First-principles data

* Hf1 Ir1 Ni1 Sc1 [F$\bar{4}$3m, #216]: r²SCAN unscreened Drude plasma energy 3.73 eV, position of the lowest plasmon resonance 13.36 eV, plasmonic figure of merit −ε′/ε″ at 633 nm 0.06, total solar absorptance of an opaque surface 45 %, daylight transmittance of a 10 nm film 43 %, average interband ε₂ between 800 and 2500 nm 39
* Au1 Cu3 Ga4 La2 [P$\bar{4}$m2, #115]: r²SCAN unscreened Drude plasma energy 4.91 eV, minimum unscreened plasma energy over polarizations 4.24 eV, position of the lowest plasmon resonance 13.03 eV, plasmonic figure of merit −ε′/ε″ at 633 nm 0.36, total solar absorptance of an opaque surface 37 %, daylight transmittance of a 10 nm film 31 %
* AgGa5Al2 [P1]: r²SCAN unscreened Drude plasma energy 7.61 eV, minimum unscreened plasma energy over polarizations 6.80 eV, position of the lowest plasmon resonance 13.65 eV, plasmonic figure of merit −ε′/ε″ at 633 nm 0.93, total solar absorptance of an opaque surface 18 %, daylight transmittance of a 10 nm film 9 %
* In1 Rh5 Ta4 [P4/mmm, #123]: r²SCAN unscreened Drude plasma energy 5.92 eV, minimum unscreened plasma energy over polarizations 5.41 eV, position of the lowest plasmon resonance 14.23 eV, total solar absorptance of an opaque surface 38 %, daylight transmittance of a 10 nm film 17 %, hyperbolic spectral bandwidth Δ(ħω) 0.00 eV
* Ba2Ag5Ga4 [Fmmm]: r²SCAN unscreened Drude plasma energy 3.56 eV, minimum unscreened plasma energy over polarizations 3.36 eV, position of the lowest plasmon resonance 9.23 eV, plasmonic figure of merit −ε′/ε″ at 633 nm 0.52, total solar absorptance of an opaque surface 37 %, daylight transmittance of a 10 nm film 30 %
* Ag2 Al1 Zn5 [Pbam, #55]: r²SCAN unscreened Drude plasma energy 8.20 eV, minimum unscreened plasma energy over polarizations 7.23 eV, position of the lowest plasmon resonance 11.40 eV, plasmonic figure of merit −ε′/ε″ at 633 nm 2.0, total solar absorptance of an opaque surface 15 %, daylight transmittance of a 10 nm film 22 %
* Au2 Pd1 Pt1 [R3m, #160]: r²SCAN unscreened Drude plasma energy 6.22 eV, minimum unscreened plasma energy over polarizations 5.37 eV, position of the lowest plasmon resonance 22.37 eV, plasmonic figure of merit −ε′/ε″ at 633 nm 0.53, total solar absorptance of an opaque surface 31 %, daylight transmittance of a 10 nm film 24 %
* Hf1 Pt9 Y2 [P4/mmm, #123]: r²SCAN unscreened Drude plasma energy 4.05 eV, minimum unscreened plasma energy over polarizations 3.94 eV, position of the lowest plasmon resonance 13.06 eV, total solar absorptance of an opaque surface 45 %, daylight transmittance of a 10 nm film 10 %, hyperbolic spectral bandwidth Δ(ħω) 0.00 eV
* Mn2 Rh1 V1 [P4/mmm, #123]: r²SCAN unscreened Drude plasma energy 4.49 eV, minimum unscreened plasma energy over polarizations 4.42 eV, position of the lowest plasmon resonance 9.33 eV, total solar absorptance of an opaque surface 46 %, daylight transmittance of a 10 nm film 20 %, hyperbolic spectral bandwidth Δ(ħω) 0.00 eV
* Au1 O1 Y1 [P4/nmm, #129]: r²SCAN unscreened Drude plasma energy 1.70 eV, minimum unscreened plasma energy over polarizations 0.23 eV, position of the lowest plasmon resonance 12.94 eV, total solar absorptance of an opaque surface 56 %, hyperbolic spectral bandwidth Δ(ħω) 0.00 eV
* DyRu3B2 [P6/mmm]: r²SCAN unscreened Drude plasma energy 4.55 eV, minimum unscreened plasma energy over polarizations 3.96 eV, plasmonic figure of merit −ε′/ε″ at 633 nm 0.29, total solar absorptance of an opaque surface 38 %, daylight transmittance of a 10 nm film 33 %, average interband ε₂ between 800 and 2500 nm 44
* NiRhCuSn [F-43m]: r²SCAN unscreened Drude plasma energy 5.68 eV, position of the lowest plasmon resonance 13.67 eV, plasmonic figure of merit −ε′/ε″ at 633 nm 0.08, total solar absorptance of an opaque surface 41 %, daylight transmittance of a 10 nm film 32 %, average interband ε₂ between 800 and 2500 nm 21
* Mg3 Si4 Sr2 [C2/m, #12]: r²SCAN unscreened Drude plasma energy 1.94 eV, minimum unscreened plasma energy over polarizations 1.41 eV, position of the lowest plasmon resonance 13.35 eV, total solar absorptance of an opaque surface 56 %, daylight transmittance of a 10 nm film 27 %, hyperbolic spectral bandwidth Δ(ħω) 0.00 eV
* Al7 Cu16 Ho6 [Fm$\bar{3}$m, #225]: r²SCAN unscreened Drude plasma energy 2.33 eV, position of the lowest plasmon resonance 14.92 eV, plasmonic figure of merit −ε′/ε″ at 633 nm 0.61, total solar absorptance of an opaque surface 35 %, daylight transmittance of a 10 nm film 32 %, average interband ε₂ between 800 and 2500 nm 58
* Ag1 Sn1 Sr2 [P4/mmm, #123]: r²SCAN unscreened Drude plasma energy 4.69 eV, minimum unscreened plasma energy over polarizations 2.50 eV, position of the lowest plasmon resonance 10.66 eV, plasmonic figure of merit −ε′/ε″ at 633 nm 0.17, total solar absorptance of an opaque surface 37 %, daylight transmittance of a 10 nm film 35 %
* Al1 In1 [P2$_{1}$/m, #11]: r²SCAN unscreened Drude plasma energy 10.40 eV, minimum unscreened plasma energy over polarizations 9.90 eV, position of the lowest plasmon resonance 12.57 eV, plasmonic figure of merit −ε′/ε″ at 633 nm 2.5, total solar absorptance of an opaque surface 9 %, daylight transmittance of a 10 nm film 10 %
* rock-salt EuS: r2SCAN+rVV10 unscreened Drude plasma energy 1.13 eV, position of the lowest plasmon resonance 12.18 eV, total solar absorptance of an opaque surface 76 %, daylight transmittance of a 10 nm film 78 %, average interband ε₂ between 800 and 2500 nm 9.4
* Al4 Rh3 Ru1 [Pmmm, #47]: r²SCAN unscreened Drude plasma energy 4.88 eV, minimum unscreened plasma energy over polarizations 4.80 eV, position of the lowest plasmon resonance 19.92 eV, total solar absorptance of an opaque surface 47 %, daylight transmittance of a 10 nm film 30 %, hyperbolic spectral bandwidth Δ(ħω) 0.00 eV
* Ag7 Cu1 [R$\bar{3}$m, #166]: r²SCAN unscreened Drude plasma energy 9.07 eV, minimum unscreened plasma energy over polarizations 8.92 eV, position of the lowest plasmon resonance 7.16 eV, plasmonic figure of merit −ε′/ε″ at 633 nm 10, total solar absorptance of an opaque surface 10 %, daylight transmittance of a 10 nm film 58 %
* Nd2 Ni7 P4 [Pmn2$_{1}$, #31]: r²SCAN unscreened Drude plasma energy 2.03 eV, minimum unscreened plasma energy over polarizations 1.70 eV, position of the lowest plasmon resonance 17.66 eV, plasmonic figure of merit −ε′/ε″ at 633 nm 0.03, total solar absorptance of an opaque surface 47 %, daylight transmittance of a 10 nm film 34 %
* Co1 Dy1 Ga5 [P4/mmm, #123]: r²SCAN unscreened Drude plasma energy 4.81 eV, minimum unscreened plasma energy over polarizations 3.64 eV, position of the lowest plasmon resonance 14.95 eV, total solar absorptance of an opaque surface 42 %, daylight transmittance of a 10 nm film 16 %, hyperbolic spectral bandwidth Δ(ħω) 0.00 eV
* SrCu2GeSi [I4mm]: r²SCAN unscreened Drude plasma energy 5.85 eV, minimum unscreened plasma energy over polarizations 5.39 eV, position of the lowest plasmon resonance 14.25 eV, total solar absorptance of an opaque surface 44 %, daylight transmittance of a 10 nm film 41 %, hyperbolic spectral bandwidth Δ(ħω) 0.00 eV
* Cu1 Lu1 Sb2 [P4/nmm, #129]: r²SCAN unscreened Drude plasma energy 5.17 eV, minimum unscreened plasma energy over polarizations 2.64 eV, position of the lowest plasmon resonance 15.61 eV, total solar absorptance of an opaque surface 45 %, daylight transmittance of a 10 nm film 26 %, hyperbolic spectral bandwidth Δ(ħω) 0.00 eV
* Ag2Au3Zn7 [P2/m]: r²SCAN unscreened Drude plasma energy 7.16 eV, minimum unscreened plasma energy over polarizations 5.46 eV, position of the lowest plasmon resonance 10.56 eV, plasmonic figure of merit −ε′/ε″ at 633 nm 0.60, total solar absorptance of an opaque surface 26 %, daylight transmittance of a 10 nm film 18 %
* Mg3 Ni8 Y1 [R3m, #160]: r²SCAN unscreened Drude plasma energy 3.43 eV, minimum unscreened plasma energy over polarizations 3.16 eV, position of the lowest plasmon resonance 10.59 eV, plasmonic figure of merit −ε′/ε″ at 633 nm 0.50, total solar absorptance of an opaque surface 35 %, daylight transmittance of a 10 nm film 29 %
* Ba2 Ge1 Pd1 Rh1 [P4/nmm, #129]: r²SCAN unscreened Drude plasma energy 2.27 eV, minimum unscreened plasma energy over polarizations 1.24 eV, position of the lowest plasmon resonance 8.99 eV, total solar absorptance of an opaque surface 55 %, daylight transmittance of a 10 nm film 38 %, hyperbolic spectral bandwidth Δ(ħω) 0.00 eV
* Ca3 Ge3 Pd1 [Cmcm, #63]: r²SCAN unscreened Drude plasma energy 2.16 eV, minimum unscreened plasma energy over polarizations 0.92 eV, position of the lowest plasmon resonance 14.03 eV, total solar absorptance of an opaque surface 50 %, daylight transmittance of a 10 nm film 29 %, hyperbolic spectral bandwidth Δ(ħω) 0.11 eV
* Er1 Zn2 [Imma, #74]: r²SCAN unscreened Drude plasma energy 4.39 eV, minimum unscreened plasma energy over polarizations 3.90 eV, position of the lowest plasmon resonance 13.53 eV, plasmonic figure of merit −ε′/ε″ at 633 nm 0.59, total solar absorptance of an opaque surface 37 %, daylight transmittance of a 10 nm film 38 %
* Al2 B1 Pd6 [Fm$\bar{3}$m, #225]: r²SCAN unscreened Drude plasma energy 4.13 eV, position of the lowest plasmon resonance 14.75 eV, plasmonic figure of merit −ε′/ε″ at 633 nm 0.55, total solar absorptance of an opaque surface 38 %, daylight transmittance of a 10 nm film 23 %, average interband ε₂ between 800 and 2500 nm 33
* Sc3Ni2Al4 [P-6]: r²SCAN unscreened Drude plasma energy 3.19 eV, minimum unscreened plasma energy over polarizations 1.40 eV, position of the lowest plasmon resonance 15.26 eV, plasmonic figure of merit −ε′/ε″ at 633 nm 0.07, total solar absorptance of an opaque surface 41 %, daylight transmittance of a 10 nm film 21 %
* Bi2 Pd8 Zn1 [C2/m, #12]: r²SCAN unscreened Drude plasma energy 3.96 eV, minimum unscreened plasma energy over polarizations 3.61 eV, plasmonic figure of merit −ε′/ε″ at 633 nm 0.32, total solar absorptance of an opaque surface 36 %, daylight transmittance of a 10 nm film 24 %, hyperbolic spectral bandwidth Δ(ħω) 0.00 eV
* Mo1 Pt2 Rh1 [Pmm2, #25]: r²SCAN unscreened Drude plasma energy 6.47 eV, minimum unscreened plasma energy over polarizations 4.77 eV, plasmonic figure of merit −ε′/ε″ at 633 nm 0.10, total solar absorptance of an opaque surface 28 %, daylight transmittance of a 10 nm film 7 %, hyperbolic spectral bandwidth Δ(ħω) 0.00 eV